DFT results

Calculations on MoReSe4 in P-6m2 with r2SCAN+rVV10 yield a cell volume (6 atoms) of 124.5 Å³.
Calculations on Na4Bi2HgO8 in P2/m with r²SCAN yield a cell volume V (Z = 1) of 222.6 Å³.
With GGA-PBEsol, we obtain for Y2Al3N5 in Immm a unit cell volume of 220.4 Å³ and a number of atoms in the cell of 20.
With WC, we obtain for AgBiIn in Imm2, orthorhombic a conventional cell volume of 146.2 Å³, a number of atoms in the cell of 6 and a volume per atom of 24.37 Å³.